{"compound": "tuite (Ca3(PO4)2)", "method": "r²SCAN", "magnetic moment per formula unit [μB]": 0.00}
{"compound": "TaCo5", "space_group": "Cmmm", "method": "HSE", "magnetic moment per formula unit [μB]": 6.91}
{"compound": "Zr3Ge2AsSeS2", "space_group": "P4/nmm", "method": "r²SCAN", "magnetic moment [μB/formula unit]": 0.00}
{"compound": "CH3EuO7S", "space_group": "P4_3", "method": "r²SCAN+rVV10", "net magnetic moment [μB/formula unit]": 6.00}
{"compound": "Li3Mg2Co3O8", "space_group": "R-3m", "method": "r²SCAN+rVV10", "net magnetic moment [μB per formula unit]": 0.00}
{"compound": "Fe7Ni", "space_group": "Pmmm", "method": "HSE", "remark": "another spin order may be lower", "magnetic moment per formula unit [μB]": 21.44}
{"compound": "Li7MgBi", "space_group": "P3m1", "method": "r²SCAN+rVV10", "magnetic moment [μB/formula unit]": 0.00}
{"compound": "BaNiS2O8", "space_group": "R-3", "method": "HSE", "remark": "another spin order may be lower", "net moment per formula unit [μB]": 2.00}
{"compound": "DyMnSi", "space_group": "Cmcm", "method": "r²SCAN", "remark": "4f moments left out", "net moment per formula unit [μB]": 0.00}
{"compound": "Mg2Er", "space_group": "P63/mmc", "method": "r²SCAN", "remark": "other calculations of this phase find no net moment", "total magnetic moment [μB per formula unit]": 2.84}
{"compound": "AgInVF6", "space_group": "F-43m", "method": "LDA+U", "remark": "another spin order may be lower", "magnetic moment [μB/formula unit]": 1.00}
{"compound": "Li4Fe3CoO8", "space_group": "R-3m", "method": "GGA-PBE", "remark": "other calculations of this phase find no net moment", "magnetic moment [μB per formula unit]": 13.40}
{"compound": "BaMnO3", "space_group": "Pm-3m", "method": "RPBE", "net magnetic moment [μB/formula unit]": 0.00}
{"compound": "LaGdGeN2O2", "space_group": "P3m1", "method": "PBEsol+SOC", "remark": "another spin order may be lower", "total spin moment per formula unit [μB]": 6.96}
{"compound": "ZrSi3", "space_group": "Cmcm", "method": "r²SCAN", "magnetic moment per formula unit [μB]": 0.00}
{"compound": "RbGeP", "space_group": "R3m", "method": "HSE06+D3", "magnetic moment per formula unit [μB]": 0.00}
{"compound": "Yb2V2O7", "space_group": "Fd-3m", "method": "r²SCAN", "net moment per formula unit [μB]": 0.00}
{"compound": "Sc3AlB4N2", "space_group": "R-3m", "method": "r²SCAN", "magnetic moment [μB/formula unit]": 0.00}
{"compound": "Na2NiPd2", "space_group": "C2/m", "method": "r²SCAN", "remark": "another spin order may be lower", "magnetic moment [μB/formula unit]": 1.29}
{"compound": "In12(PClF5)(PF6)11", "space_group": "Cm", "method": "r²SCAN", "total spin moment [μB per formula unit]": 0.00}
{"compound": "LiFeTe2", "space_group": "I-42d", "method": "r²SCAN+rVV10", "net moment [μB/formula unit]": 0.00}
{"compound": "Ba4Ag2O7", "space_group": "P2_1/c", "method": "r²SCAN+U", "magnetic moment [μB per formula unit]": 0.00}
{"compound": "Na6Ca3U2O12", "space_group": "C2", "method": "r²SCAN", "total magnetic moment per formula unit [μB]": 0.00}
{"compound": "Ba2PrRuO6", "space_group": "P4/mmm", "method": "HSE", "remark": "another spin order may be lower", "net moment per formula unit [μB]": 3.00}